Calculations on α-FeSi2 on top of GaN (10-10) with r2SCAN with HSE06 band edges (remark: this method failed its lab check) yield a φBn of 0.57 eV and a φBp of 2.58 eV. Calculations on monoclinic Rb2UO2I4 (space group C2/m, no. 12) with r2SCAN+rVV10 yield a principal EFG component Vzz at the Rb site of -0.43 ×10²¹ V/m², an EFG asymmetry parameter η at the Rb site of 0.69, a size of the Rb NMR quadrupolar coupling CQ of 1.38 MHz, a frequency of the uppermost Rb NQR line of 0.740 MHz, a principal EFG component Vzz at the U site of 59.8 ×10²¹ V/m² and an EFG asymmetry parameter η at the U site of 0.06. With DFT-r2SCAN, we obtain for BaCu (space group Pnma) an absorption cross section per particle volume (C_abs/V) for a small sphere immersed in water, 400 to 700 nm of 35 μm²/μm³ and an absorption cross section per particle volume (C_abs/V) for a small sphere immersed in water, 700 to 1350 nm of 7.3 μm²/μm³. Calculations on trigonal SrMg3Al8 (space group P3m1, no. 156) with DFT-r2SCAN yield a bare Drude plasma energy of 5.24 eV, a minimum unscreened plasma energy over polarizations of 4.37 eV, a lowest plasmon energy of 13.57 eV, a localised surface plasmon Q factor (−ε1/ε2) for 633 nm light of 0.95, a solar absorptance of an opaque sample of 20 % and a visible light transmittance of a 10 nm film of 14 %.